crystal & symmetry & functional & remark & result \\
\hline
trigonal manganese hexafluorosilicate (MnSiF$_6$) & P312 & r2SCAN+U & - & total spin moment 0.00 μB per formula unit \\
D022 VNi$_3$ & - & MS2 & - & total spin moment 0.00 μB per formula unit \\
Cu3BeTe4 & I-42m & r2SCAN+rVV10 & - & total spin moment 0.00 μB per formula unit \\
monoclinic SrSc$_4$Si$_5$O$_{17}$ & P2$_1$/m & r2SCAN+rVV10 & - & net moment per formula unit 0.00 μB \\
rhombohedral thallous sulfide (Tl$_2$S) & R-3m & r2SCAN+rVV10 & - & magnetic moment 0.00 μB/formula unit \\
monoclinic Zn$_2$BiSb$_3$ & P2$_1$/c & r2SCAN & - & magnetic moment per formula unit 0.00 μB \\
rhombohedral Ni$_3$Co$_3$S$_8$ & R-3m & r2SCAN & - & total spin moment per formula unit 0.00 μB \\
hexagonal Na$_3$H(CN$_2$) & P6$_3$/mmc & HSE06 & - & net magnetic moment 0.00 μB/formula unit \\
tetragonal rhenium pentafluoride (ReF$_5$) & I4/m & r2SCAN & - & net moment 0.00 μB/formula unit \\
tetragonal Ni$_8$Sb & I4/mmm & HSE06 & - & net moment per formula unit 5.07 μB \\
cubic Gd$_3$CSb & Pm-3m & LDA (VWN) & another spin order may be lower & net magnetic moment 21.17 μB per formula unit \\
monoclinic SrFeNbO$_5$ & C2/c & PBE+U & - & magnetic moment 0.00 μB per formula unit \\